{"formula": "GeMg2N4Sn", "sg": "No. 31", "case": "at 300 K", "xc": "r²SCAN", "median phonon MFP for thermal transport [nm]": 390, "median v_g of heat-carrying phonons [km/s]": 3.8, "median phonon scattering time for heat-carrying modes [ps]": 81}
{"formula": "BaBiAsO6", "sg": "P312", "case": "at 600 K", "xc": "r²SCAN", "median phonon MFP for thermal transport [nm]": 11, "median v_g of heat-carrying phonons [km/s]": 2.4, "median phonon scattering time for heat-carrying modes [ps]": 5.4}